Computed values

According to PBEsol, GaAl4As3N2 [R3m] has a cell volume (hexagonal axes, Z = 3) of 526.9 Å³. According to r2SCAN+rVV10, Cu4Bi2O [C2/m] has a cell volume (154 atoms) of 2595 Å³. At the r2SCAN level, BaPdInSn2 [I4mm] shows a cell volume (10 atoms) of 272.6 Å³. According to PET-OMat-S (machine-learned potential), LaYAl2 [Amm2] has a cell volume of 213.6 Å³ and a number of formula units Z of 2. According to HSE06, Tl2PbI4 [C2/m] has a cell volume of 630.8 Å³, a number of formula units Z of 2 and a volume per atom of 45.06 Å³. At the SCAN level, cubic lanthana shows a cell volume of 1458 Å³ and a number of formula units Z of 16. At the PBE level, Ir3Ge7-type molybdenum antimonide shows a cell volume of 902.0 Å³, a number of atoms in the cell of 40 and a volume per atom of 22.55 Å³. At the r2SCAN+rVV10 level, Sr3Hg6Cd5Te2 [R-3m] shows a cell volume (hexagonal axes) of 1307 Å³ and a number of atoms in the cell of 48. At the TM level, LaAu2Si2 [I4/mmm] shows a cell volume (10 atoms) of 190.4 Å³. At the r2SCAN+rVV10 level, Al2Se5 [I4/m] shows a cell volume (14 atoms) of 340.5 Å³. According to revPBE, simple cubic antimony has a cell volume (1 atom) of 30.65 Å³ and a volume per atom of 30.65 Å³. According to HSE06, Cs2KSbF6 [Fm-3m] has a cell volume (40 atoms) of 875.0 Å³.